Calculated properties

Q: What does WC give for PbMgSeTe (space group P3m1)?
A: The volume of the conventional unit cell (4 atoms) is 136.8 Å³.

Q: What does MACE-MPA-0 (machine-learned potential) give for In₂BP₂As (space group P3m1)?
A: The unit cell volume (6 atoms) is 134.9 Å³.

Task: estimate the rev-vdW-DF2 result for TlIrBr₆ (space group R-3).
Answer: volume of the conventional unit cell (hexagonal axes) 678.7 Å³ and number of atoms in the cell 24

Task: estimate the rev-vdW-DF2 result for PtReSe₂Te₂ (space group Pm).
Answer: unit cell volume 138.2 Å³ and number of atoms in the cell 6

Q: What does r²SCAN-L give for Cr₂MoFe (space group Fm-3m) (remark: not the ground state)?
A: The unit cell volume (16 atoms) is 199.7 Å³.

Task: estimate the DFT (PBEsol) result for InSnI3 (space group R-3).
Answer: unit cell volume (hexagonal axes) 1284 Å³, number of atoms in the cell 30 and volume per atom 42.79 Å³

Task: estimate the DFT (r2SCAN) result for ThHfO4 (space group I41/amd).
Answer: volume of the conventional unit cell (24 atoms) 385.4 Å³

Q: What does DFT (r2SCAN) give for V₂Se (space group P4/nmm)?
A: The unit cell volume is 98.46 Å³ and the number of formula units Z is 2.

Task: estimate the DFT (PBEsol) result for TaNiIr₂ (space group I-4m2).
Answer: unit cell volume 111.6 Å³ and number of atoms in the cell 8

Q: What does DFT (LDA) give for MgHg₃Se₄ (space group P-43m)?
A: The unit-cell volume is 218.3 Å³ and the number of atoms in the cell is 8.

Task: estimate the DFT (LDA) result for Ni₅InAs (space group P4/mmm).
Answer: conventional cell volume 86.00 Å³, number of atoms in the cell 7 and volume per atom 12.29 Å³

Task: estimate the DFT (r2SCAN) result for Ta3Fe7NiPt (space group P3m1).
Answer: unit-cell volume (12 atoms) 157.1 Å³